Q: What does r2SCAN+rVV10 give for SiO₂ (100) (P4₁2₁2)/InP (110)?
A: The shortest film–substrate distance is 1.67 Å.

Task: estimate the r2SCAN+rVV10 result for trigonal Pr₂O₃ (0001)/Si (111).
Answer: shortest film–substrate distance 1.70 Å

Task: estimate the r2SCAN+rVV10 result for 1T'-MoTe₂ (001)/ferroelectric orthorhombic HfO₂ (110).
Answer: shortest film–substrate distance 3.00 Å and potential step due to the interface dipole -0.171 eV

Q: What does r2SCAN+rVV10 give for Pm-3m FeCo(110) on Pnma Sb2S3(100)?
A: The shortest film–substrate distance is 2.17 Å and the potential step due to the interface dipole is 0.32 eV.

Q: What does r2SCAN+rVV10 give for Ta₃N₅ (001)/BaAu₂P₄ (111)?
A: The shortest film–substrate distance is 1.69 Å and the potential step due to the interface dipole is -0.24 eV.

Task: estimate the r2SCAN+rVV10 result for ThNi₂ (0001)/SrO (100), fit 2.
Answer: shortest film–substrate distance 1.93 Å and potential step due to the interface dipole 3.09 eV

Q: What does r2SCAN+rVV10 give for NiSi₂ (110)/Ca₃AsN (100)?
A: The shortest film–substrate distance is 2.70 Å and the potential step due to the interface dipole is 2.55 eV.

Q: What does r2SCAN+rVV10 give for P6/mmm YSi2(10-11) on P21/m ZrSe3(001)?
A: The shortest film–substrate distance is 2.45 Å and the potential step due to the interface dipole is -0.69 eV.

Q: What does r2SCAN+rVV10 give for Mo₂C (010)/La₂Si₂O₇ (001)?
A: The shortest film–substrate distance is 2.08 Å.

Q: What does r2SCAN+rVV10 give for Ag₃Sn (021)/SnS₂ (0001)?
A: The shortest film–substrate distance is 2.58 Å and the potential step due to the interface dipole is -0.85 eV.

Q: What does r2SCAN+rVV10 give for NbAs₂ (001)/AlGaN₂ (010) [wurtzite (10-10)]?
A: The shortest film–substrate distance is 2.03 Å and the potential step due to the interface dipole is -0.517 eV.

Task: estimate the r2SCAN+rVV10 result for Pm-3m NiAl(110) on P-3m1 BaMg2P2(0001), fit 2.
Answer: shortest film–substrate distance 2.38 Å and potential step due to the interface dipole 1.92 eV

Q: What does r2SCAN+rVV10 give for TiSb₂ (101)/BP (110)?
A: The shortest film–substrate distance is 2.39 Å and the potential step due to the interface dipole is -0.696 eV.

Task: estimate the r2SCAN+rVV10 result for Sn (110)/As₂Se₃ (010).
Answer: shortest film–substrate distance 2.92 Å and potential step due to the interface dipole -0.0148 eV

Task: estimate the r2SCAN+rVV10 result for P-3m1 NiTe2(0001) on Pm-3m SrMg(111).
Answer: shortest film–substrate distance 2.77 Å

Q: What does r2SCAN+rVV10 give for TaB₂ (101̄2)/Fe₃Al₂Si₃ (001)?
A: The shortest film–substrate distance is 2.08 Å and the potential step due to the interface dipole is -0.43 eV.

Q: What does r2SCAN+rVV10 give for Ta₃Al₂C (100)/InNbO₄ (010)?
A: The shortest film–substrate distance is 1.84 Å and the potential step due to the interface dipole is 0.444 eV.

Task: estimate the r2SCAN+rVV10 result for Sm (0001)/ZnTe (110).
Answer: shortest film–substrate distance 2.89 Å and potential step due to the interface dipole -0.73 eV

Task: estimate the r2SCAN+rVV10 result for P6/mmm TaB2(10-11) on R-3c Cr2O3(0001).
Answer: shortest film–substrate distance 2.05 Å and potential step due to the interface dipole 0.71 eV

Q: What does r2SCAN+rVV10 give for Fe (110)/K₂SiF₆ (110)?
A: The shortest film–substrate distance is 2.21 Å and the potential step due to the interface dipole is 1.30 eV.

Q: What does r2SCAN+rVV10 give for Pbcn Mo2C(010) on Fm-3m PbTe(111)?
A: The shortest film–substrate distance is 2.52 Å.

Task: estimate the r2SCAN+rVV10 result for YH₂ (111)/La₂O₂S (0001), fit 3.
Answer: shortest film–substrate distance 2.21 Å and potential step due to the interface dipole 0.866 eV

Task: estimate the r2SCAN+rVV10 result for trigonal GeO₂ (011̄1)/CuAlTe₂ (110), fit 2.
Answer: shortest film–substrate distance 1.70 Å

Q: What does r2SCAN+rVV10 give for CuAl (001)/CuAlTe₂ (110), fit 2?
A: The shortest film–substrate distance is 2.49 Å and the potential step due to the interface dipole is 0.0420 eV.

Q: What does r2SCAN+rVV10 give for FeAl₆ (001)/trigonal GeO₂ (101̄1)?
A: The shortest film–substrate distance is 1.76 Å.

Q: What does r2SCAN+rVV10 give for Au (100)/SnO₂ (110)?
A: The shortest film–substrate distance is 2.19 Å and the potential step due to the interface dipole is -1.05 eV.

Q: What does r2SCAN+rVV10 give for ScAs (100)/PdSe (001)?
A: The shortest film–substrate distance is 2.49 Å and the potential step due to the interface dipole is -0.550 eV.

Q: What does r2SCAN+rVV10 give for Y₃Ge₄ (001)/cubic GeTe (100)?
A: The shortest film–substrate distance is 2.60 Å and the potential step due to the interface dipole is -1.19 eV.

Task: estimate the r2SCAN+rVV10 result for Tl (101̄1)/SrAs (101̄0).
Answer: shortest film–substrate distance 2.90 Å and potential step due to the interface dipole 0.872 eV

Q: What does r2SCAN+rVV10 give for MgB₂ (0001)/InGaN₂ (100) [wurtzite (11-20)]?
A: The shortest film–substrate distance is 1.57 Å and the potential step due to the interface dipole is 1.35 eV.